Q: What does r²SCAN+rVV10 give for melt-quenched amorphous silicon calcium oxynitride (Ca/(Si+Ca) = 0.35, N/(N+O) = 0.22) (remark: a learned potential made the glass)?
A: The density ρ is 2.817 g cm⁻³, the E-modulus is 93.880 GPa, the mean coordination of the cations is 4.775, the avg. bond length is 2.009 angstrom and the E_form is -2.704 eV/atom.

Task: estimate the DFT (r2SCAN) result for Zr5TiNi6BAs5 [P2_1/m].
Answer: density ρ 7.86 g cm⁻³, energy of cohesion 5.42 eV/atom and DOS at the Fermi level 0.521 per eV per atom

Task: estimate the DFT (r2SCAN) result for URh3B [Pm-3m].
Answer: density ρ 12.4 g cm⁻³

Q: What does r²SCAN+U give for CuMnRh2O5 [P-6m2]?
A: The density ρ is 6.65 g cm⁻³ and the formation energy ΔEcp relative to the most competing phases is 52 meV per atom.

Task: estimate the r²SCAN+rVV10 result for ZnBe3Te4 [I-42m].
Answer: density ρ 5.27 g cm⁻³, formation energy ΔEcp relative to the most competing phases 10 meV per atom and energy of cohesion 3.39 eV/atom

Task: estimate the DFT (r2SCAN) result for AgNiIn2 [P-6m2].
Answer: density ρ 8.978 g cm⁻³, average nearest-neighbor distance 2.727 angstrom, a 3.137 angstrom, c lattice constant 8.596 angstrom and average distance between Ni and its 6 nearest neighbours 2.639 angstrom

Q: What does DFT (r2SCAN) give for La3YMg2Te2Se6 [P2_1/c]?
A: The density ρ is 4.88 g cm⁻³, the formation energy ΔEcp relative to the most competing phases is 71 meV per atom and the energy of cohesion is 4.68 eV/atom.

Q: What does DFT (r2SCAN) give for Pd5Ag [P4/mmm]?
A: The density ρ is 11.60 g cm⁻³, the average nearest-neighbor distance is 2.763 angstrom, the a is 2.773 angstrom, the c lattice constant is 11.91 angstrom and the avg. NN distance at the Pd site (12 neighbors) is 2.777 angstrom.

Q: What does DFT (r2SCAN) give for Cu2ZnSe2S [Cmc2_1]?
A: The density ρ is 5.29 g cm⁻³, the formation energy ΔEcp relative to the most competing phases is 69 meV per atom, the energy of cohesion is 3.27 eV/atom and the DOS at the Fermi level is 0.66 per eV per atom.

Task: estimate the DFT (r2SCAN) result for CaLaCu4 [P6/mmm].
Answer: density ρ 5.97 g cm⁻³, formation energy ΔEcp relative to the most competing phases 27 meV per atom, energy of cohesion 3.72 eV/atom and DOS at the Fermi level 0.60 per eV per atom

Q: What does a learned potential give for melt-quenched amorphous silicon magnesium oxynitride (Mg/(Si+Mg) = 0.32, N/(N+O) = 0.18)?
A: The density ρ is 2.611 g cm⁻³, the atomic number density is 78.372 atoms/nm³ and the average cation CN is 4.231.

Task: estimate the DFT (r2SCAN) result for KLiNb2O4 [R-3m].
Answer: density ρ 5.53 g cm⁻³ and energy of cohesion 5.77 eV/atom

Q: What does r²SCAN+rVV10 give for Sc5SbTe5 [C2/m]?
A: The density ρ is 5.50 g cm⁻³, the formation energy ΔEcp relative to the most competing phases is 25 meV per atom, the energy of cohesion is 4.68 eV/atom and the DOS at the Fermi level is 0.41 per eV per atom.

Q: What does r²SCAN+rVV10 give for RaZrO3 [Pm-3m]?
A: The density ρ is 8.00 g cm⁻³, the formation energy ΔEcp relative to the most competing phases is -57 meV per atom and the energy of cohesion is 6.84 eV/atom.

Q: What does DFT (r2SCAN) give for ordered Zn0.25Cd0.75S [I-42m]?
A: The density ρ is 4.633 g cm⁻³, the average nearest-neighbor distance is 2.420 angstrom, the a is 5.758 angstrom, the c lattice constant is 11.47 angstrom and the avg. NN distance at the Zn site (4 neighbors) is 2.346 angstrom.

Q: What does DFT (r2SCAN) give for LuYMgSnO6 [P2_1]?
A: The density ρ is 7.09 g cm⁻³, the formation energy ΔEcp relative to the most competing phases is 41 meV per atom and the energy of cohesion is 6.13 eV/atom.

Task: estimate the r²SCAN+rVV10 result for melt-quenched amorphous Te0.84Ge0.09S0.07 (remark: a learned potential made the glass).
Answer: density ρ 5.42 g cm⁻³

Q: What does r²SCAN+rVV10 give for TlInF2 [Imma]?
A: The density ρ is 7.546 g cm⁻³, the average nearest-neighbor distance is 2.361 angstrom, the a is 4.983 angstrom, the cell length b is 5.029 angstrom, the c lattice constant is 12.55 angstrom and the average distance between Tl and its 5 nearest neighbours is 2.654 angstrom.

Q: What does DFT (r2SCAN) give for Ru3RhAl4 [Cmmm]?
A: The density ρ is 8.060 g cm⁻³, the average nearest-neighbor distance is 2.577 angstrom, the a is 5.968 angstrom, the cell length b is 11.93 angstrom, the c lattice constant is 2.975 angstrom and the avg. NN distance at the Rh site (8 neighbors) is 2.598 angstrom.

Task: estimate the r²SCAN+rVV10 result for melt-quenched amorphous Hf0.58La0.23Ta0.19O1.98 (remark: a learned potential made the glass).
Answer: density ρ 8.44 g cm⁻³

Task: estimate the r²SCAN+rVV10 result for La2NiSb4 [P-4m2].
Answer: density ρ 7.15 g cm⁻³ and bulk modulus 70.2 GPa

Q: What does DFT (r2SCAN) give for CaTh2Sc [P2_1/m]?
A: The density ρ is 6.80 g cm⁻³, the formation energy ΔEcp relative to the most competing phases is 75 meV per atom, the energy of cohesion is 4.42 eV/atom and the DOS at the Fermi level is 1.12 per eV per atom.

Q: What does r²SCAN+U give for the random-alloy phase of (MnxCa1−x)2SiO4 (x = 0.75) [Pnma]?
A: The density ρ is 3.81 g cm⁻³.

Q: What does DFT (r2SCAN) give for LuTi3Nb2Mn12 [Cm]?
A: The density ρ is 7.14 g cm⁻³, the energy of cohesion is 3.93 eV/atom and the DOS at the Fermi level is 0.83 per eV per atom.

Task: estimate the r²SCAN+rVV10 result for melt-quenched amorphous silicon aluminum oxynitride (Al/(Si+Al) = 0.24, N/(N+O) = 0.16) (remark: a learned potential made the glass).
Answer: density ρ 2.61 g cm⁻³

Task: estimate the r²SCAN+rVV10 result for amorphous Si71Ba29 oxide (remark: a learned potential made the glass).
Answer: density ρ 3.463 g cm⁻³, E-modulus 54.305 GPa, mean coordination of the cations 4.968, avg. bond length 2.138 angstrom and E_form -3.102 eV/atom

Q: What does DFT (r2SCAN) give for TiCrC2 [R-3m] (no spin)?
A: The density ρ is 5.64 g cm⁻³, the energy of cohesion is 6.21 eV/atom and the DOS at the Fermi level is 0.417 per eV per atom.

Q: What does r²SCAN+rVV10 give for melt-quenched amorphous Sn0.45Zn0.28Ga0.19In0.08O1.58 (remark: a learned potential made the glass)?
A: The density ρ is 6.18 g cm⁻³.

Task: estimate the DFT (PBEsol) result for LaCeCu2Sn2 [P-6m2].
Answer: density ρ 7.708 g cm⁻³, average nearest-neighbor distance 2.808 angstrom, a 4.530 angstrom, c lattice constant 15.60 angstrom and avg. NN distance at the Sn site (3 neighbors) 2.627 angstrom

Task: estimate the r²SCAN+rVV10 result for melt-quenched amorphous Sn0.5Ga0.4Mg0.1O1.7 (remark: a learned potential made the glass).
Answer: density ρ 5.934 g cm⁻³, E-modulus 131.801 GPa, mean coordination of the cations 5.377, avg. bond length 2.007 angstrom and E_form -1.943 eV/atom

Q: What does optB86b-vdW give for Y2BC2 [I4/mmm]?
A: The density ρ is 4.95 g cm⁻³, the formation energy ΔEcp relative to the most competing phases is -10 meV per atom and the DOS at the Fermi level is 0.50 per eV per atom.

Task: estimate the DFT (r2SCAN) result for ZnInAsSe [Pmn21].
Answer: density ρ 5.41 g cm⁻³, formation energy ΔEcp relative to the most competing phases 32 meV per atom and energy of cohesion 2.91 eV/atom